First-principles data

According to optB88-vdW, C₁₂H₃₂N₂Se₉ (C2, no. 5) has a unit-cell volume of 1378 Å³, a number of formula units Z of 2 and a volume per atom of 12.52 Å³.
At the DFT-r2SCAN level, Y₃Ni₂PdAl₃ (P6̄, no. 174) shows a unit-cell volume (Z = 1) of 167.7 Å³.
At the MACE-MPA-0+D3(BJ) (machine-learned potential) level, Ga₄TeSe₃ (Cm, no. 8) shows a unit-cell volume of 823.0 Å³, a number of formula units Z of 4 and a volume per atom of 25.72 Å³.
At the DFT-PBEsol level, RbAgInCl₆ (C2, no. 5) shows a unit-cell volume (Z = 2) of 550.7 Å³ and a volume per atom of 30.59 Å³.
According to DFT-HSE06, Cu₄ZnAl (C2/m, no. 12) has a unit-cell volume of 152.3 Å³, a number of atoms in the cell of 12 and a volume per atom of 12.69 Å³.
According to DFT-PBEsol, BaMnSn₂ (I4/mmm, no. 139) has a unit-cell volume (Z = 4) of 468.5 Å³.
According to DFT-r2SCAN, Y₃GeS₂ (Immm, no. 71) has a unit-cell volume of 272.9 Å³, a number of formula units Z of 2 and a volume per atom of 22.74 Å³.
At the DFT-r2SCAN level, LaAu2GaSi (P4/nmm) shows a unit-cell volume of 201.8 Å³ and a number of atoms in the cell of 10.